First-principles data

When vanadium aluminum nitride (V3AlN) (Cmcm, No. 63) (in the V3GaN lattice) is calculated with PBEsol+DMFT, the coefficient of the T-linear term in the electronic heat capacity is 14.880 mJ/(mol K²).
When CoPd2Al3 (P4/mmm) is calculated with PBEsol+DMFT, the coefficient of the T-linear term in the electronic heat capacity is 14.934 mJ/(mol K²).